r²SCAN gives orthorhombic Ba2Au4ZnGaIn2 (C222) an average volume per atom of 25 Å³/atom. r²SCAN gives a self-trapped hole (STH) in orthorhombic SrY2O4 (Cmcm) a polaron binding energy of 0.62 eV, an Et − Ev of 1.74 eV, a strain energy of the distorted lattice of 1.12 eV and a hopping barrier of 0.12 eV. r²SCAN predicts that tetragonal LaIr4Sn6 (I-42m) has a partial DOS of La 5d states at EF per eV and La atom of 0.33, a partial DOS of La 4f states at EF per eV and La atom of 0.064, a partial DOS of Ir 5d states at EF per eV and Ir atom of 0.33, a partial DOS of Sn 5s states at EF per eV and Sn atom of 0.031 and a partial DOS of Sn 5p states at EF per eV and Sn atom of 0.22. r2SCAN+rVV10 shifted to the HSE06 gap predicts that orthorhombic CH7NO (Pbca) has a static refractive index n(0) of 1.49, a high-frequency dielectric constant of 2.22, a refractive index n (λ = 589 nm) of 1.50, an optical birefringence (λ → ∞) of 0.019, a birefringence at 589 nm of 0.019 and an Abbe number of 77. r2SCAN+rVV10 shifted to the HSE06 gap predicts that C14H12N2S4 (P21/c) has a static refractive index n(0) of 1.89, a high-frequency dielectric constant of 3.59, a refractive index n (λ = 589 nm) of 1.95, an optical birefringence (λ → ∞) of 0.293, a birefringence at 589 nm of 0.345 and an Abbe number of 20. r²SCAN predicts that monoclinic VPd8Cu2 (C2/m) has an electronic DOS at the Fermi energy of 0.80 per eV per atom. r2SCAN+rVV10 shifted to the HSE06 gap predicts that Cs3SbBr6 (P42/m) has a static refractive index n(0) of 1.97, a high-frequency dielectric constant of 3.90, a refractive index n (λ = 589 nm) of 2.07, an optical birefringence (λ → ∞) of 0.009, a birefringence at 589 nm of 0.005 and an Abbe number of 13. r2SCAN + SOC gives PdSeO3 (P21/m) (remark: The undoped crystal's own electrons and holes change the coefficient by 10 μV/K or more up to 10¹⁸ per cm³ at 900 K, and the second set's often at heavier doping and lower temperature too. Those values hang on the gap, and on giving electrons and holes the same relaxation time. r2SCAN usually makes a gap too narrow. HSE06 gives these bands a gap of 2.80 eV) an intrinsic S(900 K) along the σ_max axis of 763 μV K⁻¹, an intrinsic thermopower along the second most conductive direction at 900 K of -571 μV K⁻¹ and an intrinsic Seebeck coefficient along the least conductive principal axis at 900 K of -544 μV K⁻¹. PBEsol+DMFT at 600 K with a fixed double counting, paramagnetic gives Sc2Fe3Co (R-3m) (double counting: fixed, kelvin: 600) a paramagnetic DMFT band gap of 0.0 eV, a ratio of the DMFT effective mass to the band mass of 2.30, a γ_DMFT per f.u. of 60.5 mJ/(mol K²), a largest long-time local moment (z component, paramagnetic DMFT) of 1.10 Bohr magnetons and a largest equal-time local moment along one axis in DMFT of 2.09 Bohr magnetons. HSE06 predicts that N on O's site in Zn2AlO2N (Cmc21) has a transition level ε(+1/0) measured from the VBM of 0.29 eV, a transition level ε(+1/0) measured down from the CBM of 3.02 eV, a transition level ε(0/-1) measured from the VBM of 1.22 eV and a transition level ε(0/-1) measured down from the CBM of 2.10 eV. r2SCAN+U shifted to the HSE06 gap gives monoclinic Ca2CrAsO6 (P21/m) an optical absorption edge at 1 μm⁻¹ (direct transitions only) of 3.48 eV, a calculated absorption threshold measured from the band-gap energy of 0.46 eV, an optical absorption edge at 10 μm⁻¹ (direct transitions only) of 4.84 eV, a direct-transition absorption coefficient α(589 nm) of 0.00 per μm and a maximum theoretical PV efficiency for a 0.5-micrometer-thick absorber (direct absorption only) of 1.6 %. r²SCAN predicts that Gd2IrPb (P4/mmm) has a width of the photon-energy range with hyperbolic dispersion of 0.08 eV and an average imaginary part of the interband relative permittivity (800–2500 nm) of 40. r²SCAN predicts that tetragonal Y2Mg3 (P4/mmm) has a ρλ along the worst axis of 46.5 ×10⁻¹⁶ Ω m² and a transport spin polarisation of 9 %. r2SCAN+rVV10 predicts that monoclinic Ag5TiS4 (Cm) has an average volume per atom of 20 Å³/atom. r²SCAN predicts that monoclinic CuCrHfS4 (P2/m) has a mean Bader atomic volume of copper of 13.0 Å³, a mean Bader atomic volume of chromium of 9.7 Å³, a mean Bader atomic volume of hafnium of 11.9 Å³ and a mean Bader atomic volume of sulfur of 24.2 Å³. r²SCAN predicts that tetragonal Sr2Pt4CuAs3 (P-4m2) has a main component Vzz of the EFG tensor at Sr of -0.84 ×10²¹ V/m², an EFG asymmetry parameter η at the Sr site of 0.57, a modulus of the strontium nuclear quadrupole coupling e²Qq/h of 6.19 MHz, a highest Sr NQR frequency of 1.00 MHz, a main component Vzz of the EFG tensor at Cu of 1.68 ×10²¹ V/m² and an EFG asymmetry parameter η at the Cu site of 0.00. r2SCAN+rVV10 predicts that triclinic C5H10Cl2CuN4 (P-1) has an E_hull of 276 meV per atom, a crystal binding energy relative to isolated atoms of 4.15 eV atom⁻¹ and a calculated density of 1.84 g cm⁻³. r²SCAN gives hexagonal MgZn5 (P6/mmm) an ε1 at 633 nm of -11 and an imaginary part of the dielectric function at 633 nm of 22. r²SCAN predicts that Cs2ZrCl6 (P-3m1) has a cell length a of 7.340 Å, a lattice parameter c of 6.060 Å, a calculated density of 3.346 g cm⁻³, a mean distance to the closest neighbouring atom of 2.745 Å and an average nearest-neighbor distance for chlorine atoms of 2.479 Å. As measured, Cs2ZrCl6 (cubic, Fm-3m) has a density of 3.33 g/cm³. r2SCAN+rVV10 predicts that monoclinic BaLaCuTe3 (P21/m) has an rms vibrational amplitude of barium along a single axis at T = 298 K of 0.116 Å, an rms vibrational amplitude of lanthanum along a single axis at T = 298 K of 0.106 Å, an rms vibrational amplitude of copper along a single axis at T = 298 K of 0.216 Å and an rms vibrational amplitude of tellurium along a single axis at T = 298 K of 0.126 Å. r²SCAN gives Hf4CrZn3 (P4/mmm) a formation energy from the elements of -0.2 eV atom⁻¹. r²SCAN gives hexagonal TiSiC2 (P63mc) an average volume per atom of 12 Å³/atom. r2SCAN with HSE06 band edges gives interstitial Mg in MgHgO2 (R-3m) (in equilibrium with the phases into which the crystal would decompose) a defect formation energy with EF halfway between the VBM and CBM of 4.15 eV. HSE06 + SOC gives the interface of InGaAs (In fraction 0.125) with AlGaAs (Al fraction 0.75), strained to AlAs0.9375P0.0625 (001) a CBM of Al0.75Ga0.25As relative to In0.125Ga0.875As of 0.393 eV, a VBM of In0.125Ga0.875As relative to Al0.75Ga0.25As of 0.483 eV, a calculated Eg(In0.125Ga0.875As) of 1.09 eV and a calculated Eg(Al0.75Ga0.25As) of 1.96 eV. r²SCAN gives cubic Zn3Sb4O6F6 (I-43m) a mean Bader charge on zinc atoms of 1.48 e, a mean Bader charge on antimony atoms of 2.06 e, a mean Bader charge on oxygen atoms of -1.30 e and a mean Bader charge on fluorine atoms of -0.81 e. HSE06 predicts that the triclinic BaRe2O8·H2O (0 0 1) surface (P-1) (outermost layer O, subsurface O, O and Re, from the bulk band edges) has a VBM depth below vacuum of 8.6 eV. r²SCAN gives orthorhombic La5Pd2Au2 (Cmce) an unscreened plasma frequency of 2.11 eV, a √⟨v_F²⟩ of 2.19 ×10⁵ m/s, a ρ0 × λ of 27.0 ×10⁻¹⁶ Ω m², a minimum plasma frequency of 1.80 eV, a maximum Drude plasma frequency of 2.51 eV and a best-axis ρλ of 20.4 ×10⁻¹⁶ Ω m². r²SCAN predicts that trigonal KNaCuF6 (P312) has a magnetic moment per atom of 0.1 Bohr magnetons per atom. r²SCAN gives rhombohedral In5Ga3As5Sb3 (R3m) (+2.4% biaxial strain parallel to (0001), zero out-of-plane strain) a mean distance to the closest neighbouring atom of 2.649 Å, a shortest As–neighbor distance in the first coordination shell of 2.477 Å and a longest As–neighbour distance in the first coordination sphere of 2.701 Å. r2SCAN+rVV10 with HSE06 band edges gives a fluorine-for-selenium substitution (FSe) in triclinic TeSe (P1) (Wyckoff 1a (0.5, 0.23, 0.68), at the chemical potential limit that most favors the defect) a defect formation energy with EF halfway between the VBM and CBM of 1.14 eV. r2SCAN+rVV10 gives Ca6As3P (P21/c) a bulk modulus B0 of 43 GPa. HSE06 predicts that tetragonal Pb2B2S5 (P41212) has a calculated VBM–CBM gap of 2.4 eV.